HSE06 predicts that Na3AgO2 [No. 72] has a calculated lowest direct bandgap of 2.48 eV, a mass per unit volume of 3.95 g/cm³ and a formation energy ΔEcp relative to the most competing phases of -19 meV/atom. GGA-PBEsol gives ordered AlAs0.5Sb0.5 [No. 216] ((001)-plane biaxial strain: -1%) a calculated smallest valence-to-conduction band gap at the same k-point of 0.441 eV. r²SCAN+D3 predicts that SrGaSiH [No. 164] has a formation enthalpy of -0.53 eV atom⁻¹. GGA-PBEsol gives LaBi2SbO6 [No. 36] an atomic volume of 15.1 Å³ per atom. PET-MAD-S 1.6 (machine-learned potential) predicts that WTaCSi [P3m1] has an elastic modulus C44 of 188.4 GPa, a Poisson's ratio (Hill) of 0.245, a polycrystalline longitudinal elastic wave velocity vl of 5.742 km s⁻¹, a transverse sound velocity vt of the polycrystalline aggregate of 3.335 km s⁻¹ and a Debye temperature from elastic constants of 467.7 K. HSE06+D3 gives Te2Se [No. 160] an atomic volume of 28.6 Å³ per atom. r²SCAN+rVV10, from the Fermi surface predicts that Zr3NiN [Cmcm] has an average unscreened plasma frequency of 3.33 eV. r²SCAN+U gives FeSb2O3F2 [No. 63] a formation enthalpy of -1.83 eV atom⁻¹. GGA-PBE gives GdPd2Si [No. 62] a magnetic moment of 1.77 Bohr magnetons per atom. GGA-PBE predicts that BaTe (barium monotelluride) [No. 63] has a magnetic moment of 0.00 Bohr magnetons per atom. GGA-PBEsol gives cubic cadmium(II) fluoride ((001)-plane biaxial strain: +1.6%) a strain energy Es of 3.408 meV/atom and a mean biaxial stress (tension positive) of 3.104 GPa. GGA-PBE gives PbBi2O5 [No. 15] a mass per unit volume of 8.39 g/cm³, a formation energy ΔEcp relative to the most competing phases of 46 meV/atom and a cohesive energy (E_coh) of 3.96 eV atom⁻¹.